Q: What does r2SCAN meta-GGA give for gallium molybdenum nitride (Ga15MoN16) (space group Cm)?
A: The total magnetic moment per atom is 0.09 μ_B/atom.

Q: What does r2SCAN meta-GGA give for intermetallic YScMg2Pd4 (space group R-3m)?
A: The V/N is 17.9 Å³ per atom.

Q: What does r2SCAN meta-GGA give for layered double perovskite Co2LaBaO6?
A: The density ρ is 7.03 g/cm3, the ΔE vs. competing phases is 85 meV atom⁻¹, the cohesive energy (E_coh) is 5.47 eV atom⁻¹ and the density of states at the Fermi energy is 0.38 per eV per atom.

Task: estimate the TASK result for strontium calcium nickel oxide (SrCaNi2O4) (space group I4/mmm).
Answer: total magnetic moment per atom 0.22 μ_B/atom